First-principles data

Task: estimate the PBE+U result for F$_{9}$FeKZn$_{3}$ (P-6c2, hexagonal).
Answer: volume of the unit cell (28 atoms) 511.3 Å³

Q: What does BEEF-vdW give for Ag2In (R3m)?
A: The unit cell volume (hexagonal axes) is 188.5 Å³ and the number of atoms in the cell is 9.